Formula	Symmetry	Method	Change of the mean refractive index with pressure [10⁻³ per GPa]	Largest stress-optic coefficient [per TPa]	Largest acousto-optic figure of merit for longitudinal sound [10⁻¹⁵ s³/kg]	Largest Brillouin figure n⁷p²/ρv [10⁻⁹ m² s/kg]
Tl4WO5	I4	r2SCAN+rVV10	37.11	18.23	163.90	1838.3